crystal & space group & case & method & remark & result \\
\hline
CaPdNiP$_{2}$ & I$\bar{4}$m2 & +2.4% uniaxial strain along [001] & PBEsol & - & lowest Γ-point phonon frequency excluding acoustic modes (imaginary reported as negative) 97.58 1/cm \\
SrCa2In2N4 & Pnnm & - & r2SCAN & - & net spin moment 0.00 Bohr magnetons per atom \\
Cu$_{2}$B$_{2}$Se$_{3}$S & C2 & holes & r2SCAN + spin-orbit coupling & - & Seebeck coefficient S at T = 900 K and doping concentration 1e+18 cm⁻³ 666 uV/K; Seebeck coefficient S at T = 900 K and doping concentration 1e+19 cm⁻³ 469 uV/K; Seebeck coefficient S at T = 900 K and doping concentration 1e+20 cm⁻³ 284 uV/K; Seebeck coefficient S at T = 900 K and doping concentration 1e+21 cm⁻³ 147 uV/K \\
SrIn2Bi2 & P63/mmc & - & r2SCAN+rVV10 & - & compression modulus 37 GPa \\
Tl$_{4}$GaBr$_{5}$ & I4/mmm & - & HSE06 & - & calculated minimum direct band gap 2.54 eV; calculated fundamental gap including spin–orbit effects 2.33 eV; calculated lowest direct bandgap including spin-orbit interaction 2.33 eV \\
Cs2AgF4 & I4/mmm & - & LDA & - & DOS near E$_{F}$ (about ±0.2 eV) 0.408 states/eV per atom \\
LiNbBr$_{6}$ & R$\bar{3}$ & - & r2SCAN+rVV10 & - & in-plane electron effective mass m*$_{ab}$ 1.3 m0; electron effective mass along the c axis 3.2 m0 \\
Y$_{4}$PdAu$_{3}$ & Pmm2 & - & r2SCAN & - & density of states at the Fermi energy including spin-orbit interaction 0.64 per eV per atom \\
Zr$_{2}$Rh (211) & I4/mcm & Rh-terminated, with Zr beneath & r2SCAN & - & WF 3.93 eV \\
titanium nitride bromide & R$\bar{3}$m & -1% uniaxial strain along [11-20] & MACE-MPA-0+D3(BJ) (machine-learned potential) & - & lowest Γ-point phonon frequency excluding acoustic modes (imaginary reported as negative) 67.87 1/cm \\
C$_{12}$H$_{10}$Cl$_{2}$N$_{2}$O$_{6}$ & P$\bar{1}$ & - & r2SCAN+rVV10 & - & compression modulus 23 GPa \\
AgZnF$_{3}$ & R$\bar{3}$c & holes & r2SCAN + spin-orbit coupling & The holes are so heavy that they may hop rather than move in bands, which the calculation assumes & Seebeck coefficient S at room temperature and doping concentration 1e+18 cm⁻³ 895 uV/K; Seebeck coefficient S at room temperature and doping concentration 1e+19 cm⁻³ 696 uV/K; Seebeck coefficient S at room temperature and doping concentration 1e+20 cm⁻³ 498 uV/K; Seebeck coefficient S at room temperature and doping concentration 1e+21 cm⁻³ 299 uV/K \\